DFT results

[PET-OMAD-S (machine-learned potential)] cubic MgTiCu4 (space group F-43m): unit cell volume (24 atoms) = 319.8 Å³, volume per atom = 13.33 Å³
[r2SCAN meta-GGA] tetragonal trimolybdenum phosphide (space group I-42m): unit cell volume = 462.6 Å³, number of atoms in the cell = 32
[MACE-MPA-0 (machine-learned potential)] scheelite gadolinium vanadate: unit cell volume (24 atoms) = 304.3 Å³, volume per atom = 12.68 Å³
[HSE06 hybrid DFT] monoclinic Ba3SrAsSe2I (space group Pm): unit cell volume = 299.3 Å³, number of atoms in the cell = 8, volume per atom = 37.41 Å³
[r2SCAN meta-GGA] tetragonal CoAl2 (space group I4/mmm): unit cell volume (6 atoms) = 75.18 Å³, volume per atom = 12.53 Å³
[MACE-MPA-0+D3(BJ) (machine-learned potential)] monoclinic GaAlAsP (space group Pm): unit cell volume = 171.7 Å³, number of formula units Z = 2
[r2SCAN meta-GGA] Ta3Mo2B6 (space group Cmmm): unit cell volume (22 atoms) = 226.6 Å³
[HSE06 hybrid DFT] orthorhombic Si2CGe (space group Pmn21): unit cell volume = 118.0 Å³, number of atoms in the cell = 8
[r²SCAN+rVV10] BiMnSe2Br (space group R3m): unit cell volume (hexagonal axes) = 399.9 Å³, number of atoms in the cell = 15
[r2SCAN meta-GGA] hexagonal Ca2PdIn3 (space group P63/mmc): unit cell volume = 286.3 Å³, number of formula units Z = 2, volume per atom = 23.86 Å³
[r2SCAN meta-GGA] rhombohedral NiPtO3 (space group R3c): unit cell volume (hexagonal axes) = 310.8 Å³, number of formula units Z = 6
[r2SCAN meta-GGA] full-Heusler Ba2AuSb: unit cell volume = 565.3 Å³, number of atoms in the cell = 16
[GGA-PBE] ScRuGa2 (space group Fm-3m): unit cell volume (Z = 4) = 251.3 Å³
[r²SCAN+rVV10] trigonal TlInP2S6 (space group P-31c): unit cell volume (Z = 2) = 481.8 Å³
[r2SCAN meta-GGA] delta-YH2 (space group Fm-3m): unit cell volume = 140.8 Å³, number of atoms in the cell = 12
[GGA-PBEsol] tetragonal BeCuS2 (space group P-4m2): unit cell volume = 61.66 Å³, number of atoms in the cell = 4